At the r²SCAN level, BaLa2Ru [R-3m, No. 166] shows a conventional cell volume (hexagonal axes) of 477.8 Å³ and a number of formula units Z of 3.